Simulation summary

PET-OMAD-S (machine-learned potential) run on cubic PdLa3Ba (Pm-3m) finished: unit cell volume = 194.5 Å³, number of formula units Z = 1
DFT (PBEsol) run on orthorhombic Si4Ge3Sn (Amm2) finished: unit cell volume = 363.9 Å³, number of formula units Z = 2
hybrid DFT (HSE06) run on monoclinic SnPb5S5Se (Pm) finished: unit cell volume = 322.2 Å³, number of formula units Z = 1
DFT (PBEsol) run on monoclinic InBi2Te4Cl (C2/m) finished: unit cell volume (Z = 2) = 510.4 Å³